Calculated properties

Crystal & Symmetry & Theory & Result \\
\hline
Al$_{4}$P$_{2}$AsSb & I$\bar{4}$ & PET-OMat-S (machine-learned potential) & unit cell volume (16 atoms) 377.0 Å³ \\
LaIrO4 & P21/c & DFT-r2SCAN & unit cell volume 318.5 Å³; number of formula units Z 4; volume per atom 13.27 Å³ \\
SrPb$_{2}$Bi & P4/mmm & PET-MAD-S 1.6 (machine-learned potential) & unit cell volume (4 atoms) 127.6 Å³ \\
ScSnSbTe$_{4}$ & R3m & r²SCAN+rVV10 & unit cell volume (hexagonal axes) 659.2 Å³; number of formula units Z 3 \\